We ran r²SCAN on GaAlP2 [P-4m2] and found that its magnetic moment is 0.00 μB/formula unit.